Calculated properties

Q: What does r²SCAN give for Ga4IrCa (Cmcm)?
A: The unscreened plasma energy of free electrons is 4.82 eV, the least unscreened plasma energy over polarisations is 4.08 eV, the lowest plasmon is 14.33 eV, the plasmonic quality −ε1/ε2 at 633 nm is 0.45, the sunlight absorbed by an opaque piece is 33 % and the daylight through a 10 nm film is 24 %.

Q: What does r²SCAN give for Ga10PtLa2 (I4/mmm)?
A: The width of hyperbolic range is 0.00 eV and the mean interband ε2 from 800 to 2500 nm is 45.

Q: What does r²SCAN give for AlPdPt2 (P4/mbm)?
A: The states at the Fermi level is 0.71 per eV per atom.

In experiments on unstrained ZnS (phase not stated), the electron mass is 0.28 m_e (at Γ).
Task: estimate the r²SCAN result for ZnS (P3m1) (-2.4% biaxial strain in the (11-20) plane, other dimensions held).
Answer: electron effective mass 0.20 m_e

Task: estimate the r²SCAN result for GaFe5 (Cmmm).
Answer: shear modulus 59 GPa

Q: What does rev-vdW-DF2 give for In2Ga2AsBi3 (Pmm2) (on the lattice of In2Ga2AsSb3)?
A: The density of states within about 0.2 eV of the Fermi level is 0.100 states/eV per atom.

Task: estimate the PBEsol+DMFT result for Ta2Mo (P4/nmm).
Answer: largest lasting moment of a d shell in the paramagnet 0.046 μB, largest instantaneous moment of a d shell 1.743 μB and mass enhancement of the quasiparticles 1.024

Q: What does GGA-PBEsol give for the (110) surface of Ag4Cu (Pmmm) (9.1 Å film) (remark: doubtful)?
A: The density of states within about 0.2 eV of the Fermi level is 0.348 states/eV per atom.